r2SCAN+rVV10 gives Y6FeSb2 [P-62m] a cell volume of 244.8 Å³ and a number of formula units Z of 1.
optB86b-vdW gives rhombohedral NiSe a cell volume (hexagonal axes) of 285.2 Å³ and a number of formula units Z of 9.
rVV10 gives Pb2Se3 [R-3m] a cell volume (hexagonal axes, 15 atoms) of 434.0 Å³.
r2SCAN gives BaAgGe2 [Cmcm] a cell volume of 400.8 Å³ and a number of formula units Z of 4.
PBEsol predicts that Ag2GeSiTe4 [Ama2] has a cell volume of 988.0 Å³ and a number of formula units Z of 4.
PBEsol+D3 predicts that MgBeGe2As4 [I-4] has a cell volume of 345.9 Å³ and a number of atoms in the cell of 16.
PBEsol predicts that NaCl-type ZnTe has a cell volume of 183.6 Å³ and a number of formula units Z of 4.
r2SCAN+rVV10 predicts that InSn2Sb [I-42d] has a cell volume (16 atoms) of 563.5 Å³.
r2SCAN predicts that BaSn2P2 [R-3m] has a cell volume (hexagonal axes) of 418.5 Å³, a number of atoms in the cell of 15 and a volume per atom of 27.90 Å³.
r2SCAN+U gives Ho2Fe2O7 [Fd-3m] a cell volume (Z = 8) of 993.5 Å³.
r2SCAN predicts that LaPdSb [F-43m] has a cell volume (Z = 4) of 318.5 Å³.
r2SCAN-L predicts that MoW5Si2 [P-4m2] has a cell volume of 119.7 Å³ and a number of formula units Z of 1.